Computed values

[DFT-r2SCAN] LaLi6As3 (P31m, No. 157): density = 3.73 g/cm^3, signed distance to the hull of all other phases (positive above) = 69 meV atom⁻¹, cohesive energy Ec = 3.17 eV per atom
[DFT-HSE06] BaHfN2 (P4/nmm), interstitial Ba (remark: further charges may be stable): (+2/+1) double donor level above the valence band = 2.26 eV, (+2/+1) double donor level below the conduction band = 0.02 eV, (+1/0) donor level above the valence band = 2.29 eV, (+1/0) donor level below the conduction band = 0.00 eV
[r²SCAN+rVV10] C12H9AgN4O3 (P-1, No. 2): hole eff. mass (3° from a) = 2.4 m_0, effective hole mass 21° away from the [111] direction = 5.1 m_0, effective hole mass 11° away from the [01−1] direction = 8.6 m_0
[r²SCAN+U] CrRb2CsO4 (I-42m, No. 121): magnitude of e²qQ/h at the Rb site = 32.7 MHz, highest Rb NQR frequency = 16.4 MHz, Vzz at the Cr nucleus = -7.95 ×10²¹ V/m², EFG asymmetry parameter η at the Cr site = 0.00, magnitude of e²qQ/h at the Cr site = 28.8 MHz, highest Cr NQR frequency = 14.4 MHz
[rev-vdW-DF2] NbBiSn2O6 (R3, No. 146), +1.5% uniaxial strain parallel to [11-20] (remark: doubtful): effective mass of electrons = 1.19 m_0
[DFT-r2SCAN] GdBi2O4Cl (P4/mmm), at 600 K: upper cut-off frequency enclosing 50% of the integrated spectral thermal conductivity κ(ω) = 61 cm^-1, upper cut-off frequency enclosing 90% of the integrated spectral thermal conductivity κ(ω) = 326 cm^-1
[r²SCAN+rVV10] Pa6CBr15 (Im-3m, No. 229): E_above_hull = 83 meV atom⁻¹, cohesive energy Ec = 4.70 eV per atom, density = 6.41 g/cm^3
[DFT (LDA)] Al2In2NAs3 (P3m1, No. 156), constrained to the In2Ga2NAs3 lattice: density of electronic states g(E) within roughly 0.2 eV on either side of the Fermi level = 0.102 states/eV per atom
[r²SCAN+rVV10] KSr2USe5 (Immm): effective mass of electrons = 5.40 m_0
[DFT-r2SCAN] crystalline ScZrC2 deposited on HfO2, interfacial oxygen 2 nm⁻² (remark: a learned potential made the glass; this method failed its lab check): effective work function = 3.412 eV
[RPA+ on r²SCAN's orbitals] zinc blende ZnSe, N diffusing interstitially, charge state +1, unpaired electrons: 2 (remark: If the spin changes on the way, to 0 unpaired electrons, the barrier in r2SCAN could be as low as 0.99 eV; If the spin changes on the way, to 0 unpaired electrons, the barrier in HSE06 could be as low as 1.06 eV; In r2SCAN, in the smaller cell, this record's own spin lies at only 0.99 eV at the highest saddle of the path with 0 unpaired electrons; this method missed its lab check): energy barrier for migration in three dimensions = 1.36 eV
[DFT-r2SCAN] Pt2YCa (P4/mmm, No. 123): G-modulus = 38.5 GPa, E = 101 GPa, ν = 0.31, density = 10.2 g/cm^3, bulk modulus = 88.1 GPa, universal anisotropy factor AU = 0.02
[r²SCAN+rVV10] C16H18Cu4I4N6 (P-1, No. 2): 1s-projected electron count per H site in the occupied bands = 0.6, barycentre of the filled part of the H 1s band referenced to the valence band edge Ev = -6.41 eV, 5p-projected electron count per I site in the occupied bands = 5.5, barycentre of the filled part of the I 5p band referenced to the valence band edge Ev = -2.27 eV
[DFT-r2SCAN] NiPdZn4 (C2/m): elastic constant C46 = 0.9 GPa
[DFT-HSE06] antiperovskite CuNi3N: V/N = 10.2 Å³/atom
[r²SCAN+U] NpMnSr2O6 (P21/c, No. 14): V/N = 14.0 Å³/atom
[r²SCAN+rVV10] AgK2P (Cmcm, No. 63), neutral Ag-site vacancy (VAg): vacancy-induced change in total magnetic moment = 1 Bohr magnetons
[r²SCAN+U] Cu2AlCrO4 (P-3m1): 2p-projected electron count per O site in the occupied bands = 5.1, barycentre of the filled part of the O 2p band referenced to the valence band edge Ev = -5.06 eV
[DFT-PBEsol] CuYS2 (C2/m, No. 12): lowest optical phonon frequency at Γ (imaginary shown as negative) = 85.22 cm^-1, relative permittivity εr (electronic contribution, averaged over directions) = 8.604, mean long-wavelength refractive index = 2.933
[DFT-r2SCAN] Zn2PtLaSi (Imm2, No. 44): reflectivity at 450 nm = 43 %, reflectivity at 550 nm = 48 %, reflectivity at 633 nm = 55 %, reflectivity at 650 nm = 58 %
[DFT-HSE06] MgSnAsP (Cc), (110) surface, ending in half a plane of As over Mg, from the bulk band edges: VBM depth below vacuum = 5.13 eV
[r²SCAN+D3(BJ)-ATM] Nb3Sb2Te5 (I-43m), Ta substituting for Nb, 1 in 12: computed widest band gap in the vicinity of the Fermi level = 1.032 eV, computed ε(lowest unoccupied) − ε(highest occupied) = 1.032 eV
[DFT-r2SCAN] Al3B (P-3m1): computed bandgap = 0.00 eV
[DFT-r2SCAN] InCuTiMg (P4mm, No. 99): volume scaling exponent of the magnetic moment = 0.61, bulk modulus = 81.0 GPa